Simulation summary

revTPSS predicts that Ta3W in Immm has a cell volume V of 136.6 Å³ and a number of atoms in the cell of 8.

PET-OMat-S (machine-learned potential) gives niobium phosphide in I41md a volume of the conventional unit cell (Z = 4) of 129.2 Å³ and a volume per atom of 16.15 Å³.

r2SCAN gives Pt3Au6ZnHg2 in Cmm2 a conventional cell volume (Z = 2) of 413.1 Å³ and a volume per atom of 17.21 Å³.

HSE06+D3 predicts that C12H10Br2ZnN2O4 in P-1 has a volume of the unit cell (Z = 1) of 348.5 Å³.